Compound & Space group & Method & Remark & Result \\
\hline
ZrVGe & #139 & HSE06 hybrid DFT & - & conventional cell volume (12 atoms) 200.2 Å³ \\
Mn$_{2}$Co$_{3}$Al & #65 & HISS & doubtful: the cell isn't fully relaxed & unit-cell volume (12 atoms) 172.4 Å³ \\
Ir$_{5}$LiAl$_{4}$ & #123 & GGA-PBEsol & - & conventional cell volume 130.3 Å³; number of formula units Z 1 \\
Hf$_{3}$SnO$_{8}$ & #1 & r2SCAN+rVV10 & - & unit-cell volume (12 atoms) 138.8 Å³ \\
KInTe2 & I4/mcm & r2SCAN meta-GGA & - & cell volume V (Z = 4) 563.4 Å³ \\
rock-salt ScN & #225 & DFT-LDA & - & cell volume 86.55 Å³; number of atoms in the cell 8 \\
Fe$_{5}$CoTe$_{6}$ & #164 & MACE-MPA-0 (machine-learned potential) & - & unit cell volume 219.9 Å³; number of formula units Z 1 \\
CuAlSnS4 & Cmcm & r2SCAN meta-GGA & - & unit-cell volume 565.3 Å³; number of formula units Z 4 \\
HgCuSSe & #156 & r2SCAN meta-GGA & - & cell volume 183.1 Å³; number of formula units Z 2; volume per atom 22.88 Å³ \\
NdPd2Sn2 & I4/mmm & GGA-PBEsol & - & cell volume V (Z = 2) 221.9 Å³ \\
CsI & #225 & GGA-PBE & - & unit cell volume 485.7 Å³; number of atoms in the cell 8 \\
ZrO2 & Pbcn & SCAN & - & cell volume V 148.4 Å³; number of formula units Z 4 \\